First-principles data

## CuAu-ordered GaAlN2 [P-4m2], +1.6% biaxial strain in the (001) plane
PBE results
hole mass (harmonic mean over directions): 0.531 m_e

## cubic Li2AuBi [F-43m, #216]
PBEsol results
density: 9.30 g/cm³
states at Fermi level: 0.12 per eV per atom

## Sb4SeTe5 [P2/m], sheet, 3 layers
r2SCAN+D3(BJ) results
remark: doubtful
cleavage energy: 0.30 J/m2

## tetragonal CsPbBr2I [P4/mmm, #123]
GW (G0W0 from PBE) results
theoretical smallest direct gap: 2.057 eV